magnesium cadmium zinc oxide (MgCd₂ZnO₄) in Imma by HSE06 hybrid DFT => volume of the conventional unit cell 360.4 Å³, number of formula units Z 4
intermetallic TaZn₂ in Fd3̄m by r2SCAN meta-GGA => cell volume V (Z = 8) 350.4 Å³
Cr2Te3 in R-3 by SevenNet-l3i5 (machine-learned potential) => unit cell volume (hexagonal axes, 30 atoms) 759.7 Å³
chromium uranium selenide (CrUSe₄) in P2₁/m by r²SCAN+rVV10 => cell volume (Z = 2) 294.8 Å³
potassium lead lanthanum chloride (KPb₂LaCl₈) in Pmmm by r²SCAN+rVV10 => cell volume V 340.9 Å³, number of atoms in the cell 12
Ga₈Sb₅As₃ in I4̄m2 by PET-MAD-S 1.6+D3(BJ) (machine-learned potential) => cell volume V (32 atoms) 835.7 Å³
intermetallic VTaMoMn in P4₂/mmc by r2SCAN meta-GGA (remark: doubtful: a missing or small moment may come from starting with too little spin, or none) => cell volume (Z = 2) 114.8 Å³, volume per atom 14.35 Å³
CSi₅ in P6̄m2 by DFT (PBEsol) => unit cell volume 198.1 Å³, number of atoms in the cell 12, volume per atom 16.51 Å³
AgYSTe in C2/m by HSE06 hybrid DFT => unit-cell volume (16 atoms) 411.4 Å³
antifluorite Li₂S in Fm3̄m by PBE+D3(BJ) => unit cell volume (12 atoms) 176.1 Å³, volume per atom 14.68 Å³
barium hafnium zirconium nitride (Ba₂HfZrN₄) in P4mm by r2SCAN meta-GGA => unit cell volume (8 atoms) 144.7 Å³
CH₇N₅O₃ in P1̄ by r²SCAN+rVV10 => volume of the conventional unit cell 268.8 Å³, number of formula units Z 2, volume per atom 8.400 Å³
WNbMo3 in R3m by LAK => conventional cell volume (hexagonal axes, 15 atoms) 251.7 Å³
Ge in P4₃2₁2 by HSE06 hybrid DFT => cell volume V (12 atoms) 249.1 Å³
Sr2BN2I in R-3m by revTPSS => cell volume V (hexagonal axes) 423.6 Å³, number of atoms in the cell 18
gold thorium niobium oxide (AuTh₂Nb₃O₁₂) in C2/c by r2SCAN meta-GGA => unit cell volume (Z = 4) 995.8 Å³
B19 IrW by r2SCAN meta-GGA => volume of the unit cell (Z = 2) 59.49 Å³
TaNb3PN3 in Pm by PET-OMat-S (machine-learned potential) => cell volume V (Z = 1) 98.72 Å³
C10H8BCl2N2 in P-1 by BEEF-vdW => conventional cell volume (Z = 2) 565.9 Å³, volume per atom 12.30 Å³
GaCuAsCl in I2₁2₁2₁ by DFT (PBE) => cell volume V (Z = 4) 371.1 Å³
Si₇C in P4̄3m by WC => volume of the unit cell 139.3 Å³, number of atoms in the cell 8
intermetallic TaNb₅W₆ in Cm by DFT (PBE) => cell volume V 407.3 Å³, number of atoms in the cell 24
intermetallic Mo₃W₂Ru in P4/mmm by SOGGA11 => unit cell volume 93.24 Å³, number of formula units Z 1
potassium gallium fluoride (KGaF₃) in R3̄m by r²SCAN+rVV10 => conventional cell volume (hexagonal axes) 478.5 Å³, number of formula units Z 6